Calculated properties

tetragonal IrRuO$_5$ (P4$_2$/mnm, No. 136) | r2SCAN+rVV10 | ρ$_{calc}$: 7.99 g/cc | energy relative to competing phases: 64 meV/atom | cohesion energy: 4.99 eV atom⁻¹ | density of states at the Fermi level: 0.45 per eV per atom
monoclinic Zr$_2$HfS$_2$Se$_2$Te$_2$ (Cm, No. 8), +1.2% biaxial strain in the (001) plane | rVV10 | electronic density of states near the Fermi level (within about 0.2 eV): 0.150 states/eV per atom | strain energy per atom: 1.394 meV/atom | mean in-plane stress σ$_∥$ (positive = tensile): 0.716 GPa
P6/mmm ScB2(10-11) on P6/mmm SrAg5(10-10) | r2SCAN+rVV10 | work of separation: 1.84 J/m2 | shortest film–substrate distance: 2.24 Å | Φ(ScB$_2$) − Φ(SrAg$_5$): -0.319 eV
tetragonal Cu$_3$MoTi$_4$ (P4mm, No. 99) | HSE06 (remark: without LO-TO splitting) | highest optical phonon frequency at Γ: 292 cm-1
orthorhombic VMo$_3$S$_6$Se$_2$ (Imm2, No. 44), Te incorporated on the Se sublattice (Te$_\text{Se}$), 1 in 4 | GFN1-xTB (tight binding) (remark: doubtful: it relaxed to a cell whose proportions differ from the given one's by over 8%) | electronic density of states near the Fermi level (within about 0.4 eV): 0.671 states/eV per atom
monoclinic CeTl$_3$Se$_3$ (P2$_1$/m, No. 11) | r2SCAN+rVV10 | absolute local spin moment on Ce including SOC: 0.98 μ_B
monoclinic NaOsP$_2$O$_8$ (C2/m, No. 12) | r²SCAN | a-axis hole effective mass: 1.9 m0 | effective mass of holes in the b direction: 2.1 m0
Fe2Rh3Pt4 (C2/m) | r²SCAN | principal component of the electric field gradient at the iron site: -0.96 ×10²¹ V/m² | asymmetry parameter η of the Fe EFG tensor: 0.59
monoclinic TiMnNa$_2$S$_4$ (P2/m, No. 10), at 300 K | r²SCAN | intragrain lattice thermal conductivity along a for a grain size of 100 nm: 1.3 W/mK | lattice thermal conductivity κ$_L$ of an individual 100 nm crystallite along the b axis: 2.2 W/mK | intragrain lattice thermal conductivity along c for a grain size of 100 nm: 1.2 W/mK
orthorhombic Mg$_2$Ba$_2$B$_2$TeO$_{10}$ (Cmce, No. 64) | r²SCAN | calculated band-gap energy: 4.00 eV
Cu$_{50}$Ti$_{37}$Hf$_{13}$ glass | r²SCAN (remark: a learned potential made the glass) | volumetric mass density: 8.037 g/cc | average coordination number Z: 12.287 | mean nearest-neighbour bond distance: 2.768 Å | ΔE$_{form}$: 0.004 eV atom⁻¹
La2RhIrGa4 (Amm2) | r²SCAN | Ir–Ga nearest-neighbor distance: 2.60 Å | Rh–Ga nearest-neighbor distance: 2.60 Å | La–Rh nearest-neighbor distance: 2.85 Å | La–Ir nearest-neighbor distance: 2.90 Å
orthorhombic Al$_3$VNb$_{12}$ (Pmmm, No. 47) | r²SCAN | ħω_p: 2.91 eV | root-mean-square Fermi velocity: 2.34 ×10⁵ m/s | bulk resistivity × electron mean free path: 14.9 ×10⁻¹⁶ Ω m² | ħω_p,min: 2.83 eV | largest principal plasma frequency: 2.99 eV | figure of merit ρλ along the optimal transport axis: 13.6 ×10⁻¹⁶ Ω m²
gamma2-Al$_8$Mn$_5$ (R3m, No. 160), neutral Mn monovacancy (V$_\text{Mn}$), site 3a at 0 0 0, Mn-rich | r²SCAN (remark: ends as Al on Mn's site beside a vacancy of Al) | formation energy: 0.55 eV
tetragonal Al$_2$Ta$_2$Ti (P4/mbm, No. 127), on the lattice of TiMo2Al2 | PBEsol | calculated band-gap energy: 0.00 eV
orthorhombic RhPS (Pca2$_1$, No. 29) | r²SCAN (remark: signs depend on the cell's orientation) | linear electrooptic coefficient r33 (ionic term): -0.37 pm/V | linear electrooptic coefficient r23 (ionic term): 0.17 pm/V | linear electrooptic coefficient r13 (ionic term): -0.01 pm/V | linear electrooptic coefficient r51 (ionic term): -0.06 pm/V | linear electrooptic coefficient r42 (ionic term): -0.05 pm/V
orthorhombic Al$_2$Ni$_3$Cr (Cmmm, No. 65), spins up-up-down | LDA | largest atomic spin magnetic moment: 2.238 μ_B
trigonal Al$_2$Cd$_2$Se$_3$Te$_2$ (P-3m1, No. 164), -3% biaxial strain in the (0001) plane | r2SCAN+D3(BJ) | calculated band-gap energy: 1.19 eV
orthorhombic ZnHoCsTe$_3$ (Cmcm, No. 63) | r²SCAN (remark: 4f moments left out) | magnetic moment: 0.00 μ_B/atom
Rb4Fe2O5 (C2/c) | r2SCAN+U | principal component of the electric field gradient at the iron site: -7.01 ×10²¹ V/m² | asymmetry parameter η of the Fe EFG tensor: 0.99
TbRhSi3 (I4mm) | r²SCAN | C$_{11}$: 201 GPa | C$_{12}$: 85.6 GPa | C$_{13}$: 95.4 GPa | C$_{33}$: 232 GPa | C$_{44}$: 66.5 GPa | C$_{66}$: 53.1 GPa
Hg2CuTi-type CoMn$_2$Ge | PBEsol+SOC (remark: doubtful) | electronic density of states near the Fermi level (within about 0.2 eV): 0.834 states/eV per atom | largest atomic spin magnetic moment: 2.650 μ_B | maximum absolute local orbital moment: 0.027 μ_B
tetragonal Al$_2$Fe$_9$Y (P4/mbm, No. 127) | r²SCAN | principal component of the electric field gradient at the yttrium site: -3.25 ×10²¹ V/m² | asymmetry parameter η of the Y EFG tensor: 0.00 | principal component of the electric field gradient at the aluminum site: 0.51 ×10²¹ V/m² | asymmetry parameter η of the Al EFG tensor: 0.89 | magnitude of the Al quadrupole coupling constant: 1.82 MHz | highest Al NQR frequency: 0.490 MHz
orthorhombic Cu$_2$RhSr$_2$ (Immm, No. 71) | r²SCAN | ħω_p (intraband, unscreened): 3.94 eV | lowest bare plasma energy over all polarisations: 2.67 eV | lowest plasmon excitation energy: 6.07 eV | plasmonic quality factor −ε$_1$/ε$_2$ at 633 nm: 0.19 | solar absorptance of an opaque sample: 46 % | visible transmittance T$_{vis}$ at a film thickness of 10 nm: 34 %
ScFeGe (P-62m), (20-21) surface | r²SCAN | surface energy per unit area: 1.60 J/m2
Pm-3m SrTiO3(110) on F-43m BeTe(110) | r2SCAN+rVV10 | work of separation: 1.53 J/m2 | shortest film–substrate distance: 1.56 Å | interfacial dipole shift: -1.73 eV
orthorhombic AlRu$_5$W$_2$ (Amm2, No. 38), on the lattice of W2Ru5Co | r2SCAN+rVV10 | electronic density of states near the Fermi level (within about 0.2 eV): 0.770 states/eV per atom
tetragonal Al$_3$Fe (P4$_2$/mnm, No. 136), H interstitial defect (H$_\text{i}$) | r²SCAN (remark: may include the filling of a band) | binding energy for single-H insertion: -0.19 eV
tetragonal PaRb$_2$I$_2$Br$_4$ (I4/mmm, No. 139) | r2SCAN+rVV10 | principal component of the electric field gradient at the rubidium site: 0.84 ×10²¹ V/m² | asymmetry parameter η of the Rb EFG tensor: 0.00 | magnitude of the Rb quadrupole coupling constant: 2.71 MHz | highest Rb NQR frequency: 1.36 MHz | principal component of the electric field gradient at the iodine site: 5.28 ×10²¹ V/m² | asymmetry parameter η of the I EFG tensor: 0.00
tetragonal AlFe$_2$La$_2$ (P4/mbm, No. 127) | r²SCAN | DOS at E$_F$: 0.75 per eV per atom
tetragonal AlOs$_5$Hf$_4$ (P4/mmm, No. 123) | G0W0@r2SCAN | excited-electron lifetime at 2 eV from one-shot GW: 25.0 fs | inelastic mean free path of electrons at 2 eV from one-shot GW: 9.8 nm | inelastic mean free path of electrons at 5 eV from one-shot GW: 2.1 nm | τ$_h$ at 2 eV (G₀W₀): 11.2 fs | G0W0 hole inelastic mean free path at 2 eV: 3.6 nm
trigonal In$_4$NAs$_2$P (P3m1, No. 156) | r²SCAN | formation energy per atom: -0.14 eV atom⁻¹